Simulation summary

HfTi2Bi (#123) / r2SCAN meta-GGA / ħω_p (intraband, unscreened): 2.44 eV / unscreened plasma energy (minimum over polarisation directions): 2.33 eV / lowest plasmon frequency: 17.83 eV / percentage of solar radiation absorbed by an opaque slab: 48 % / T_vis of a 10 nm film: 20 % / hyperbolic bandwidth: 0.00 eV
CdCr2Se3S (#44) / r2SCAN meta-GGA / 3p-projected electron count per S site in the occupied bands: 4.9 / centre of gravity of the occupied S 3p states with respect to the top of the valence band: -3.04 eV
Ga3Al3P5As (P2), Sn substituting for Al (next to 1 As and 3 P), 1 in 6 / r2SCAN meta-GGA / energy of substitution: 2.41 eV
Rh6Cu5Sb (#65) / r2SCAN meta-GGA / V/N: 13.4 Å³ per atom